First-principles data

crystal, symmetry, functional, result
SrLa2GeN4, Cmcm, DFT-r2SCAN, lanthanum 5d occupation number per atom 1.5; occupied La 5d band center relative to the valence band maximum -2.19 eV; lanthanum 4f occupation number per atom 0.2; occupied La 4f band center relative to the valence band maximum -1.29 eV; germanium 4s occupation number per atom 1.0; occupied Ge 4s band center relative to the valence band maximum -9.61 eV
KMnPSe5, C2/m, r2SCAN+rVV10, potassium 3p occupation number per atom 6.0; occupied K 3p band center relative to the valence band maximum -13.54 eV; manganese 3d occupation number per atom 5.4; occupied Mn 3d band center relative to the valence band maximum -3.26 eV; phosphorus 3p occupation number per atom 3.0; selenium 4p occupation number per atom 4.5
Sm3CuGeS7, P6_3, DFT-r2SCAN, samarium 5d occupation number per atom 1.8; copper 3d occupation number per atom 9.7; occupied Cu 3d band center relative to the valence band maximum -1.71 eV; germanium 4s occupation number per atom 1.2; occupied Ge 4s band center relative to the valence band maximum -10.37 eV; germanium 4p occupation number per atom 2.2
TiRhPtCu, Pmmm, DFT-r2SCAN, titanium 3d occupation number per atom 2.8; mean energy of the filled titanium 3d states measured from the Fermi level -3.30 eV; rhodium 4d occupation number per atom 8.4; mean energy of the filled rhodium 4d states measured from the Fermi level -3.17 eV; platinum 5d occupation number per atom 9.0; mean energy of the filled platinum 5d states measured from the Fermi level -4.31 eV
Ca3PdSi3, Cmcm, DFT-r2SCAN, palladium 4d occupation number per atom 9.4; mean energy of the filled palladium 4d states measured from the Fermi level -3.52 eV; silicon 3p occupation number per atom 3.6; mean energy of the filled silicon 3p states measured from the Fermi level -2.50 eV
AgPdCl6, C2/c, r2SCAN+rVV10, silver 4d occupation number per atom 9.5; occupied Ag 4d band center relative to the valence band maximum -3.24 eV; palladium 4d occupation number per atom 8.2; occupied Pd 4d band center relative to the valence band maximum -4.24 eV; chlorine 3p occupation number per atom 5.3; occupied Cl 3p band center relative to the valence band maximum -2.51 eV
SbNS2Cl8, P21/c, r2SCAN+rVV10, antimony 5s occupation number per atom 1.3; occupied Sb 5s band center relative to the valence band maximum -10.31 eV; antimony 5p occupation number per atom 1.4; occupied Sb 5p band center relative to the valence band maximum -4.12 eV; nitrogen 2p occupation number per atom 3.2; occupied N 2p band center relative to the valence band maximum -4.45 eV
YHf2Ga9, P4/mmm, DFT-r2SCAN, yttrium 4d occupation number per atom 2.5; mean energy of the filled yttrium 4d states measured from the Fermi level -2.96 eV; hafnium 5d occupation number per atom 3.3; mean energy of the filled hafnium 5d states measured from the Fermi level -3.08 eV; gallium 4s occupation number per atom 1.1; mean energy of the filled gallium 4s states measured from the Fermi level -6.60 eV
Sr3Pt3Ga8, Immm, DFT-r2SCAN, platinum 5d occupation number per atom 9.1; mean energy of the filled platinum 5d states measured from the Fermi level -3.38 eV; gallium 4s occupation number per atom 1.2; mean energy of the filled gallium 4s states measured from the Fermi level -6.46 eV; gallium 4p occupation number per atom 2.3; mean energy of the filled gallium 4p states measured from the Fermi level -3.13 eV
Ca3CoRhO6, P-1, r2SCAN+U, cobalt 3d occupation number per atom 7.2; occupied Co 3d band center relative to the valence band maximum -3.62 eV; rhodium 4d occupation number per atom 7.0; occupied Rh 4d band center relative to the valence band maximum -3.52 eV; oxygen 2p occupation number per atom 5.2; occupied O 2p band center relative to the valence band maximum -3.13 eV
Sr2IrO4, I4/mmm, DFT-r2SCAN, iridium 5d occupation number per atom 6.7; mean energy of the filled iridium 5d states measured from the Fermi level -4.09 eV; oxygen 2p occupation number per atom 5.1; mean energy of the filled oxygen 2p states measured from the Fermi level -4.01 eV
Ta2P, Pnnm, DFT-r2SCAN, tantalum 5d occupation number per atom 4.2; mean energy of the filled tantalum 5d states measured from the Fermi level -3.12 eV; phosphorus 3p occupation number per atom 3.6; mean energy of the filled phosphorus 3p states measured from the Fermi level -5.44 eV
Hf3Zr4Co2, C2/m, DFT-r2SCAN, hafnium 5d occupation number per atom 3.1; mean energy of the filled hafnium 5d states measured from the Fermi level -1.90 eV; zirconium 4d occupation number per atom 3.1; mean energy of the filled zirconium 4d states measured from the Fermi level -1.49 eV; cobalt 3d occupation number per atom 7.9; mean energy of the filled cobalt 3d states measured from the Fermi level -2.15 eV
YCu2AlSi, I4mm, DFT-r2SCAN, yttrium 4d occupation number per atom 2.2; mean energy of the filled yttrium 4d states measured from the Fermi level -2.40 eV; copper 3d occupation number per atom 9.7; mean energy of the filled copper 3d states measured from the Fermi level -3.65 eV; aluminum 3p occupation number per atom 2.5; mean energy of the filled aluminum 3p states measured from the Fermi level -2.94 eV
Sr2Ag3In4Al, P-4m2, DFT-r2SCAN, silver 4d occupation number per atom 9.8; mean energy of the filled silver 4d states measured from the Fermi level -5.10 eV; indium 5s occupation number per atom 1.3; mean energy of the filled indium 5s states measured from the Fermi level -5.56 eV; indium 5p occupation number per atom 2.5; mean energy of the filled indium 5p states measured from the Fermi level -2.33 eV
ZrZn2Ga3, Cmmm, DFT-r2SCAN, zirconium 4d occupation number per atom 3.5; mean energy of the filled zirconium 4d states measured from the Fermi level -2.42 eV; zinc 3d occupation number per atom 9.9; mean energy of the filled zinc 3d states measured from the Fermi level -7.93 eV; gallium 4s occupation number per atom 1.2; mean energy of the filled gallium 4s states measured from the Fermi level -6.76 eV